crystal & symmetry & theory & result \\
\hline
Ta2CuZn & P4mm & r2SCAN meta-GGA & mean Bader charge (Ta) 0.34 e; mean Bader charge (Cu) -0.48 e; mean Bader charge (Zn) -0.21 e \\
sodium niobate & Pna2$_1$, No. 33 & r2SCAN meta-GGA & mean Bader charge (Na) 0.89 e; mean Bader charge (Nb) 2.88 e; mean Bader charge (O) -1.26 e \\
Ca8ZnCo3Si8O28 & P-4 & r²SCAN+U & mean Bader charge (Ca) 1.66 e; mean Bader charge (Zn) 1.35 e; mean Bader charge (Co) 1.38 e; mean Bader charge (Si) 3.30 e; mean Bader charge (O) -1.61 e \\
SnMgAsP & Cc, No. 9 & r²SCAN+rVV10 & mean Bader charge (Mg) 1.61 e; mean Bader charge (Sn) 0.95 e; mean Bader charge (As) -1.21 e; mean Bader charge (P) -1.35 e \\
Ir$_5$LaP$_2$ & Immm, No. 71 & r2SCAN meta-GGA & mean Bader charge (La) 1.66 e; mean Bader charge (Ir) -0.36 e; mean Bader charge (P) 0.07 e \\
AlNb$_2$Zr & Cmcm, No. 63 & r2SCAN meta-GGA & mean Bader charge (Zr) 1.09 e; mean Bader charge (Nb) -0.04 e; mean Bader charge (Al) -1.02 e \\
SnInRb$_2$Br$_5$ & Cmc2$_1$, No. 36 & r²SCAN+rVV10 & mean Bader charge (Rb) 0.85 e; mean Bader charge (In) 0.68 e; mean Bader charge (Sn) 1.18 e; mean Bader charge (Br) -0.71 e \\
C$_6$H$_8$N$_2$O$_6$ & P$\bar{1}$, No. 2 & r²SCAN+rVV10 & mean Bader charge (C) 0.98 e; mean Bader charge (H) 0.52 e; mean Bader charge (O) -1.25 e; mean Bader charge (N) -1.28 e \\
Ag$_2$NaICl$_6$ & P1, No. 1 & r²SCAN+rVV10 & mean Bader charge (Na) 0.88 e; mean Bader charge (Ag) 0.64 e; mean Bader charge (I) 1.08 e; mean Bader charge (Cl) -0.54 e \\
Sr$_3$Te$_2$O$_9$ & P6$_3$/mmc, No. 194 & r2SCAN meta-GGA & mean Bader charge (Sr) 1.68 e; mean Bader charge (Te) 3.33 e; mean Bader charge (O) -1.30 e \\
C$_4$H$_{16}$In$_2$N$_2$Sb$_2$Se$_7$ & C2/c, No. 15 & r²SCAN+rVV10 & mean Bader charge (N) -1.10 e; mean Bader charge (H) 0.17 e; mean Bader charge (In) 1.12 e; mean Bader charge (Sb) 0.97 e; mean Bader charge (C) 0.24 e; mean Bader charge (Se) -0.81 e \\
Rb2NbOCl5 & I4mm & r²SCAN+rVV10 & mean Bader charge (Rb) 0.89 e; mean Bader charge (Nb) 2.53 e; mean Bader charge (O) -0.94 e; mean Bader charge (Cl) -0.67 e \\
PuSrK$_2$O$_4$ & P2/m, No. 10 & r²SCAN+U & mean Bader charge (K) 0.81 e; mean Bader charge (Sr) 1.55 e; mean Bader charge (Pu) 2.33 e; mean Bader charge (O) -1.37 e \\
Cs4IrO4 & C2/m & r2SCAN meta-GGA & mean Bader charge (Cs) 0.81 e; mean Bader charge (Ir) 1.35 e; mean Bader charge (O) -1.15 e \\
C$_{11}$H$_{15}$AgCl$_2$N$_2$O$_6$S & P2$_1$, No. 4 & r²SCAN+rVV10 & mean Bader charge (Ag) 0.64 e; mean Bader charge (C) 0.14 e; mean Bader charge (O) -1.33 e; mean Bader charge (N) -1.30 e; mean Bader charge (H) 0.36 e; mean Bader charge (S) 3.42 e \\
TiCrIn$_2$F$_8$ & P$\bar{1}$, No. 2 & r²SCAN+U+rVV10 & mean Bader charge (In) 0.94 e; mean Bader charge (Cr) 2.07 e; mean Bader charge (Ti) 2.22 e; mean Bader charge (F) -0.77 e \\
GaPbCsTe$_3$ & Cmcm, No. 63 & r²SCAN+rVV10 & mean Bader charge (Cs) 0.78 e; mean Bader charge (Pb) 0.78 e; mean Bader charge (Ga) 0.66 e; mean Bader charge (Te) -0.74 e \\
Na2Pd3S4 & Fddd & r2SCAN meta-GGA & mean Bader charge (Na) 0.88 e; mean Bader charge (Pd) 0.23 e; mean Bader charge (S) -0.61 e \\
Ta3Nb2Au2 & P-1 & r2SCAN meta-GGA & mean Bader charge (Ta) 0.37 e; mean Bader charge (Nb) 0.49 e; mean Bader charge (Au) -1.04 e \\
Al$_3$RuZr$_2$ & P6$_3$/mmc, No. 194 & r2SCAN meta-GGA & mean Bader charge (Zr) 1.22 e; mean Bader charge (Ru) -3.84 e; mean Bader charge (Al) 0.47 e \\
Cu$_9$Mg$_2$La & P6$_3$/mmc, No. 194 & r2SCAN meta-GGA & mean Bader charge (La) 1.43 e; mean Bader charge (Mg) 1.55 e; mean Bader charge (Cu) -0.50 e \\
Zn$_6$CuPtBa$_2$ & R$\bar{3}$m, No. 166 & r2SCAN meta-GGA & mean Bader charge (Ba) 1.21 e; mean Bader charge (Pt) -1.37 e; mean Bader charge (Cu) -0.58 e; mean Bader charge (Zn) -0.08 e \\
cubic lithium antimonide & - & r2SCAN meta-GGA & mean Bader charge (Li) 0.86 e; mean Bader charge (Sb) -2.58 e \\
Ba$_6$Se$_5$ & C2/m, No. 12 & r²SCAN+rVV10 & mean Bader charge (Ba) 1.32 e; mean Bader charge (Se) -1.49 e \\
Y2Zn2In3 & Cmcm & r2SCAN meta-GGA & mean Bader charge (Y) 1.59 e; mean Bader charge (Zn) -0.30 e; mean Bader charge (In) -0.86 e \\
Al$_7$Ag$_2$Gd$_3$ & R$\bar{3}$m, No. 166 & r2SCAN meta-GGA & mean Bader charge (Gd) 1.29 e; mean Bader charge (Ag) -1.49 e; mean Bader charge (Al) -0.13 e \\
Al$_7$Ta$_6$ & R$\bar{3}$m, No. 166 & r2SCAN meta-GGA & mean Bader charge (Ta) 0.15 e; mean Bader charge (Al) -0.13 e \\
OsHoB$_4$ & Pbam, No. 55 & r2SCAN meta-GGA & mean Bader charge (Ho) 1.73 e; mean Bader charge (Os) -0.07 e; mean Bader charge (B) -0.41 e \\
In$_3$PtRhY$_3$Ge & P$\bar{6}$, No. 174 & r2SCAN meta-GGA & mean Bader charge (Y) 1.70 e; mean Bader charge (Rh) -1.39 e; mean Bader charge (Pt) -2.02 e; mean Bader charge (In) -0.03 e; mean Bader charge (Ge) -1.59 e \\
Zr2Rh4Pd2B & I4/mmm & r2SCAN meta-GGA & mean Bader charge (Zr) 1.81 e; mean Bader charge (Rh) -0.67 e; mean Bader charge (Pd) -0.59 e; mean Bader charge (B) 0.22 e \\
SnCuTi$_4$N$_2$ & P$\bar{6}$m2, No. 187 & r2SCAN meta-GGA & mean Bader charge (Ti) 1.46 e; mean Bader charge (Cu) -1.11 e; mean Bader charge (Sn) -0.92 e; mean Bader charge (N) -1.90 e \\
NbMnRuZn & F-43m & r2SCAN meta-GGA & mean Bader charge (Nb) 0.90 e; mean Bader charge (Mn) 0.26 e; mean Bader charge (Ru) -1.10 e; mean Bader charge (Zn) -0.06 e \\